Task: estimate the r2SCAN result for Sc6Co7Al16 intermetallic in Fm-3m.
Answer: magnetic moment 0.0 μB/atom

Q: What does r2SCAN give for Li3Sc3RhO8 (lithium scandium rhodium oxide) in R-3m?
A: The magnetic moment is 0.0 μB/atom.

Task: estimate the HSE06 result for iron(II) pyrophosphate (Fe2P2O7) in P2_1/c.
Answer: magnetic moment 0.0 μB/atom

Task: estimate the r2SCAN result for Mo3Cr3B4 (molybdenum chromium boride) in Amm2.
Answer: magnetic moment 0.0 μB/atom

Task: estimate the r2SCAN+U result for Mn2TiO6 (manganese titanium oxide) in P-31m.
Answer: magnetic moment 0.0 μB/atom

Q: What does r2SCAN give for Sr2ScNbO6 in P21/c?
A: The magnetic moment is 0.0 μB/atom.

Task: estimate the r2SCAN+rVV10 result for Cd2Sr2SbAsF2 in P4mm.
Answer: magnetic moment 0.0 μB/atom

Q: What does r2SCAN+rVV10 give for TiVO7N in P6_3mc?
A: The magnetic moment is 0.0 μB/atom.

Task: estimate the r2SCAN result for BaFe2Ga3 in Cmcm.
Answer: magnetic moment 0.0 μB/atom

Q: What does r2SCAN+U+rVV10 give for NiSnCl6 in P-31c?
A: The magnetic moment is 0.0 μB/atom.

Q: What does r2SCAN give for Sr4CaSi3 in I4/mcm?
A: The magnetic moment is 0.0 μB/atom.

Task: estimate the r2SCAN result for titanium monosilicide (TiSi) in Fm-3m.
Answer: magnetic moment 0.0 μB/atom